Ga2CaSe4 (space group I422, #97), N_{Se} defect, growth conditions giving the lowest defect formation energy / r²SCAN+rVV10 with HSE06 band edges / E_form (EF at midgap): 2.42 eV
AlV3Ta2 (space group P63/mmc, #194) / r2SCAN meta-GGA / electron-phonon resistivity at 300 K: 117.5 micro-ohm cm
monoclinic ZrSe3(001)/cubic SrSe(100) stack / r²SCAN+rVV10 with HSE06 band edges / valence band offset ΔEv (positive if lower in SrSe): -0.43 eV / conduction band offset ΔEc (positive if lower in SrSe): -2.42 eV
melilite-type Be2Dy2GeO7 (201) surface, outermost layer 2 O, subsurface O, from the bulk band edges / r2SCAN meta-GGA (remark: 4f levels left out) / CBM depth below vacuum: 1.57 eV
Mo2VInO8 (space group P-3m1, #164) / r²SCAN+U / distance between the nearest molybdenum and oxygen atoms: 1.72 Å / distance between the nearest vanadium and oxygen atoms: 1.99 Å / distance between the nearest indium and oxygen atoms: 2.92 Å
CrAcTeO6 (space group P312, #149) / r²SCAN+U / net magnetic moment μ: 0.00 μ_B/atom
PuNaSiS4 (space group P-1, #2) / r2SCAN meta-GGA / net magnetic moment μ: 0.71 μ_B/atom
SrPdZn (space group Pnma) / r2SCAN meta-GGA / rms atomic displacement of strontium per Cartesian direction at 0 K: 0.044 Å / rms atomic displacement of palladium per Cartesian direction at 0 K: 0.045 Å / rms atomic displacement of zinc per Cartesian direction at 0 K: 0.050 Å